When Co<sub>7</sub>Si<sub>4</sub> [P-6m2, No. 187] is calculated with PW91, the volume of the unit cell is 125.9 Å³ and the number of atoms in the cell is 11.
We ran r²SCAN+rVV10 on Al<sub>5</sub>NiCo<sub>4</sub> [P4/mmm, No. 123] and found that its volume of the unit cell is 112.9 Å³ and its number of formula units Z is 1.
When SnCdO<sub>2</sub> [P4mm, No. 99] is calculated with PBE+D3(BJ), the volume of the unit cell (4 atoms) is 68.11 Å³.
We ran r²SCAN0 on Be<sub>3</sub>MgKF<sub>9</sub> [R3, No. 146] and found that its volume of the unit cell (hexagonal axes, Z = 3) is 584.2 Å³ and its volume per atom is 13.91 Å³.
We ran MACE-MPA-0+D3(BJ) (machine-learned potential) on InGaZnO<sub>4</sub> (IGZO) [R3m, No. 160] and found that its volume of the unit cell (hexagonal axes, Z = 3) is 251.7 Å³.
We ran HISS on Al<sub>3</sub>ZnSc<sub>2</sub> [R-3m, No. 166] and found that its volume of the unit cell (hexagonal axes, 18 atoms) is 318.3 Å³ and its volume per atom is 17.68 Å³.
We ran HSE on Ga<sub>2</sub>SiTe [P-4m2, No. 115] and found that its volume of the unit cell (4 atoms) is 103.6 Å³.
When Zn<sub>2</sub>CaP<sub>2</sub> [P-3m1, No. 164] is calculated with revPBE+D3, the volume of the unit cell is 90.40 Å³, the number of atoms in the cell is 5 and the volume per atom is 18.08 Å³.